Sr2MgZn3In4 (space group P-4m2)
functional: r2SCAN
hull distance: 63 meV/atom
cohesive energy: 2.30 eV per atom
DOS at the Fermi level: 0.40 per eV per atom
unenhanced Sommerfeld coefficient γ: 9.4 mJ/(mol K²)
crystallographic density D_x: 5.76 g/cm³

cubic Nb2TiMo (space group #216)
functional: r2SCAN
linear CTE α_avg (300 K): 8.004 ppm/°C
heat-capacity-weighted average of the mode Grüneisen parameters at 300 K: 1.774
constant-pressure heat capacity at 300 K: 100.00 J/(mol K)
absolute entropy at 298.15 K: 140.20 J/(mol K)

Al2O3-SiO2 glass (33.3 mol% Al2O3, balance SiO2)
functional: r2SCAN+rVV10
remark: a learned potential made the glass
vibrational entropy at 300 K: 1.68 k_B per atom
vibrational zero-point energy: 98.2 meV/atom

hexagonal WTeSe (space group #187)
functional: r2SCAN+rVV10
constant-volume heat capacity at 50 K: 21.0 J/(mol K)
constant-volume heat capacity at 100 K: 47.4 J/(mol K)
constant-volume heat capacity at 200 K: 65.7 J/(mol K)
constant-volume heat capacity at 298 K: 70.5 J/(mol K)
constant-volume heat capacity at 600 K: 73.8 J/(mol K)
constant-volume heat capacity at 1000 K: 74.4 J/(mol K)

rhombohedral SrHfO3 (space group #148)
functional: r2SCAN
constant-volume heat capacity at 50 K: 20.0 J/(mol K)
constant-volume heat capacity at 100 K: 47.0 J/(mol K)
constant-volume heat capacity at 200 K: 82.5 J/(mol K)
constant-volume heat capacity at 298 K: 100.5 J/(mol K)
constant-volume heat capacity at 600 K: 117.5 J/(mol K)
constant-volume heat capacity at 1000 K: 122.0 J/(mol K)
experiment: SrHfO3 (Pnma): heat capacity = 103.9 J/(mol K) (300 K)

CoCuAl2 (space group Cmme)
functional: PBEsol+DMFT
Sommerfeld coefficient γ: 1.236 mJ/(mol K²)

tetragonal Ti2Ni9Pd (space group #123)
functional: r2SCAN
hull distance: 69 meV/atom
cohesive energy: 4.88 eV per atom
DOS at the Fermi level: 0.85 per eV per atom
unenhanced Sommerfeld coefficient γ: 24.1 mJ/(mol K²)
crystallographic density D_x: 8.78 g/cm³

monoclinic K2NaRuF6 (space group #14)
functional: r2SCAN
50 K vibrational entropy: 33 J/(mol K)
100 K vibrational entropy: 100 J/(mol K)
200 K vibrational entropy: 213 J/(mol K)
298 K vibrational entropy: 295 J/(mol K)
600 K vibrational entropy: 457 J/(mol K)
1000 K vibrational entropy: 582 J/(mol K)

orthorhombic Nb2W3Mo (space group #65)
functional: r2SCAN
hull distance: 35 meV/atom
cohesive energy: 7.12 eV per atom
DOS at the Fermi level: 0.44 per eV per atom
unenhanced Sommerfeld coefficient γ: 6.18 mJ/(mol K²)
crystallographic density D_x: 14.02 g/cm³
formation energy with SOC: -0.040 eV per atom

rhombohedral MoB3 (space group #166), +1.6% (0001) biaxial strain
functional: PBEsol+DMFT
Sommerfeld coefficient γ: 1.164 mJ/(mol K²)

monoclinic ScSe2 (space group #12)
functional: r2SCAN
50 K vibrational entropy: 9.9 J/(mol K)
100 K vibrational entropy: 34.5 J/(mol K)
200 K vibrational entropy: 75.0 J/(mol K)
298 K vibrational entropy: 102.3 J/(mol K)
600 K vibrational entropy: 153.0 J/(mol K)
1000 K vibrational entropy: 190.8 J/(mol K)

trigonal BaPdV2O8 (space group #147)
functional: r2SCAN
50 K vibrational entropy: 23 J/(mol K)
100 K vibrational entropy: 71 J/(mol K)
200 K vibrational entropy: 167 J/(mol K)
298 K vibrational entropy: 246 J/(mol K)
600 K vibrational entropy: 419 J/(mol K)
1000 K vibrational entropy: 563 J/(mol K)